Simulation summary

Hf2Co12P7 in P-6 by DFT (PBEsol) → unit cell volume (21 atoms) 233.5 Å³
K5PtAuO2 in P4/mmm by r²SCAN+rVV10 → cell volume V 248.6 Å³, number of formula units Z 1
Hf in R3̄m, no. 166 by PET-MAD-S 1.6 (machine-learned potential) → unit cell volume (hexagonal axes) 202.5 Å³, number of atoms in the cell 9
Ga₃Mg₂ in R3̄m, no. 166 by HSE06 hybrid DFT → unit-cell volume (hexagonal axes, Z = 3) 287.6 Å³
Sn₈Rh₃Co in P422, no. 89 by BEEF-vdW → unit-cell volume (Z = 1) 242.6 Å³
SrP in P-62m by PET-MAD-S 1.6 (machine-learned potential) → cell volume V (12 atoms) 341.6 Å³
Nb₂O₅ in Pmmn, no. 59 by SevenNet-l3i5 (machine-learned potential) → cell volume (Z = 2) 205.8 Å³, volume per atom 14.70 Å³
In₂PSb in P3m1, no. 156 by PBE+D3 → conventional cell volume 123.7 Å³, number of formula units Z 1, volume per atom 30.92 Å³
K₂IF₇ in C2/c, no. 15 by r2SCAN meta-GGA → volume of the unit cell 645.6 Å³, number of atoms in the cell 40
Al₃Cr₄Hf in P4/mmm, no. 123 by MACE-MPA-0 (machine-learned potential) → unit cell volume (8 atoms) 119.2 Å³, volume per atom 14.90 Å³
GaIn₂AlO₆ in R3, no. 146 by DFT (PBEsol) → cell volume V (hexagonal axes, 30 atoms) 326.7 Å³
HgIF in Cmc2₁, no. 36 by r²SCAN+D4 → cell volume (Z = 4) 332.5 Å³, volume per atom 27.71 Å³